Calculated properties

formula & space group & system & theory & remark & result \\
\hline
CsInO₂ & No. 33 & - & DFT-r2SCAN & - & formation energy relative to the convex hull 9 meV atom⁻¹; cohesive energy (E_coh) 3.86 eV per atom; ρ 5.42 g/cm3 \\
MgCd₂ZnSe₄ & No. 111 & - & DFT-PBEsol & - & C13 46.60 GPa; C33 65.92 GPa; C44 25.37 GPa; Poisson's ratio (Voigt–Reuss–Hill average) 0.352; longitudinal sound speed in the polycrystalline material 3.918 km s⁻¹; vt (polycrystal) 1.873 km s⁻¹ \\
CsPbIBr₂ & No. 31 & - & DFT-HSE06 & - & mean nearest-neighbour (NN) separation for iodine 3.156 Å \\
Ba₂Ca₂Bi₃ & No. 12 & - & r2SCAN+rVV10 & - & elastic modulus c11 41.4 GPa; elastic modulus c12 20.2 GPa; elastic modulus c13 14.6 GPa; elastic modulus c22 54.7 GPa; elastic modulus c23 24.5 GPa; elastic modulus c33 50.2 GPa \\
Ag₂PbInCl₈ & No. 10 & - & r2SCAN+rVV10 & - & computed VBM–CBM gap 0.0 eV \\
Na₃Np₂NbN₆ & No. 2 & - & DFT-r2SCAN & - & nitrogen 2p occupation number per atom 3.9; N 2p-band center vs. VBM (occupied states) -3.06 eV \\
SrNi₂Si₂N & No. 139 & - & DFT-r2SCAN & - & G 62 GPa; E 161 GPa \\
Ni2ZnGe & Fm-3m & (111) surface, ending in half a plane of Zn over Ni & DFT-r2SCAN & - & perpendicular relaxation of the outermost zinc atoms away from the slab's central plane -0.13 Å \\
Rb4SnO4 & P-1 & - & DFT-r2SCAN & - & max. phonon frequency 646 1/cm; highest LO phonon frequency at Γ 646 1/cm; average phonon wavenumber 204 1/cm; Debye temperature from the mean phonon frequency 392 K; largest gap in the phonon spectrum 242 1/cm; zero-point vibrational energy (ZPVE) 38.0 meV atom⁻¹ \\
Mg₂InNbN₄ & No. 121 & - & r2SCAN+rVV10 & - & volume per atom 14 Å^3/atom \\
Hf3ZnAl2 & P4/mmm & - & DFT-r2SCAN & - & basal-plane resistivity due to electron-phonon scattering at 300 K 27.36 μΩ cm; e-ph resistivity at 300 K (I ∥ c) 60.69 μΩ cm; electron-phonon interaction constant lambda 0.734; mean free path of electrons at 300 K 3.478 nm \\
AgInP₂Se₆ & No. 163 & Ag monovacancy, in the growth that favours it most & r2SCAN+rVV10 with HSE06 band edges & further charges may be stable & midgap formation energy -0.05 eV \\
K2LiPt2O6 & C2/m & - & DFT-HSE06 & - & computed VBM–CBM gap 0.2 eV \\
KGaPaBr6 & P-31c & - & r2SCAN+rVV10 & - & potassium 3p occupation number per atom 6.0; K 3p-band center vs. VBM (occupied states) -14.06 eV; gallium 4s occupation number per atom 2.0; Ga 4s-band center vs. VBM (occupied states) -3.89 eV; gallium 4p occupation number per atom 0.9; protactinium 6d occupation number per atom 2.2 \\
V2O5 & C2/m & interstitial O & DD-RSH-CAM & - & (2+/4+) charge transition level above the VBM 1.27 eV; (2+/4+) charge transition level below the CBM 3.04 eV; (0/2+) charge transition level above the VBM 2.82 eV; (0/2+) charge transition level below the CBM 1.49 eV; (2-/0) charge transition level above the VBM 3.78 eV; (2-/0) charge transition level below the CBM 0.53 eV \\
YGaI2Cl2 & P-1 & +2% biaxial strain in the (001) plane & DD-r2SCANH & - & computed VBM–CBM gap 3.5 eV \\